Calculated properties

NbZr5N6 [C2/m] / LDA / unit cell volume: 274.3 Å³ / number of atoms in the cell: 24
AuS2I [C2221] / r2SCAN+D4 / unit cell volume (16 atoms): 466.4 Å³ / volume per atom: 29.15 Å³
CrGaF6 [R-3] / MACE-MPA-0 (machine-learned potential) / unit cell volume (hexagonal axes, Z = 3): 310.8 Å³ / volume per atom: 12.95 Å³
PdNi6In3Sn2 [P-3m1] / PBEsol / unit cell volume: 175.5 Å³ / number of formula units Z: 1
YbGa2 [P63/mmc] / r²SCAN / unit cell volume: 120.5 Å³ / number of atoms in the cell: 6
LaMnAg2 [P4/mmm] / PBEsol / unit cell volume: 81.07 Å³ / number of atoms in the cell: 4
ScInO3 [R-3] / PBEsol / unit cell volume (hexagonal axes): 365.3 Å³ / number of formula units Z: 6
Ra2YO3Cl [P4/nmm] / r²SCAN / unit cell volume: 303.0 Å³ / number of formula units Z: 2
WTi3O8 [C2/m] / PBEsol (remark: doubtful) / unit cell volume: 254.6 Å³ / number of atoms in the cell: 24
CaMgCdCl6 [P-31c] / r2SCAN+rVV10 / unit cell volume: 436.1 Å³ / number of atoms in the cell: 18
SnAl2GeP4 [Fmm2] / r²SCAN / unit cell volume (32 atoms): 680.6 Å³
Sr2CdAs2 [Cmc21] / r²SCAN / unit cell volume (Z = 4): 580.0 Å³